formula & symmetry & case & method & remark & result \\
\hline
AgCuSbO$_{4}$ & Imma, no. 74 & - & DFT-r2SCAN & - & m$_{h}$* along b 3.5 m_0; effective hole mass parallel to a 4.3 m_0; m*$_{h}$,∥c 8.7 m_0 \\
GaAlF$_{6}$ & R$\bar{3}$, no. 148 & holes & r2SCAN+SOC & The holes are so heavy that they may hop rather than move in bands, which the calculation assumes & 900 K Seebeck coefficient when doped to 1e+18 carriers per cubic centimeter 926 μV/K; 900 K Seebeck coefficient when doped to 1e+19 carriers per cubic centimeter 728 μV/K; 900 K Seebeck coefficient when doped to 1e+20 carriers per cubic centimeter 529 μV/K; 900 K Seebeck coefficient when doped to 1e+21 carriers per cubic centimeter 331 μV/K \\
In2Ga3P4Sb & R3m & -1.6% biaxial strain in the (0001) plane & SOGGA & - & lowest zone-center optical phonon frequency (negative if imaginary) 35.35 cm⁻¹ \\
tetragonal strontium titanate & I4/mcm, no. 140 & migration of the Mo interstitial, +6 charge state & DFT-HSE06 & In r2SCAN a form with the displaced host atom further from the guest, or the host further rearranged, lies up to 0.1 eV below the lowest compact form & migration barrier for 3D diffusion 3.20 eV \\
AlN (10$\bar{1}$0)/Ta$_{2}$Co interface & - & - & DFT-r2SCAN & - & interfacial energy 2.51 J/m^2 \\
CaCTeO$_{5}$ & Pbca, no. 61 & - & DFT-r2SCAN & - & d$_{NN}$(C–O) 1.27 Å; d$_{NN}$(Te–O) 1.84 Å; d$_{NN}$(Ca–O) 2.37 Å \\
Ca3In2As4 & C2/m & - & PET-OMat-S (machine-learned potential) & - & bulk modulus 37 GPa \\
Sc0.5Y0.5Si & Cmcm & random alloy & DFT-r2SCAN & - & E$_{f}$ -0.85 eV/atom \\